Formula & Space group & Theory & Hull distance [meV atom⁻¹] & ρ_calc [g/cm3] \\
\hline
FeCu₅O₈ & F4̄3m & r²SCAN+U & 11 & 5.93 \\